Within r2SCAN, GaCdSbS [R3m, #160] is found to have a cell volume (hexagonal axes, 12 atoms) of 326.9 Å³.
Within HSE06, BaPdCuAl [R3m] is found to have a cell volume (hexagonal axes) of 291.7 Å³, a number of formula units Z of 3 and a volume per atom of 24.31 Å³.
3C-carborundum [F$\bar{4}$3m, #216] was studied in LDA, where its cell volume equals 82.08 Å³ and its number of atoms in the cell equals 8.
Within r2SCAN, Ba$_{12}$Cl$_{5}$F$_{19}$ [P$\bar{6}$2m, #189] is found to have a cell volume (Z = 1) of 732.2 Å³.
Mo$_{2}$SnO$_{8}$ [P$\bar{3}$m1, #164] was studied in r2SCAN, where its cell volume equals 178.8 Å³, its number of formula units Z equals 1 and its volume per atom equals 16.25 Å³.
TiSnPb$_{2}$O$_{6}$ [P4mm, #99] was studied in SevenNet-l3i5+D3(BJ) (machine-learned potential), where its cell volume (10 atoms) equals 134.0 Å³.
Within PBEsol, Al$_{3}$Li$_{2}$NiY$_{3}$ [P$\bar{6}$2m, #189] is found to have a cell volume of 177.2 Å³ and a number of formula units Z of 1.
Sr2OIBr [Ima2] was studied in rev-vdW-DF2, where its cell volume equals 589.6 Å³ and its number of atoms in the cell equals 20.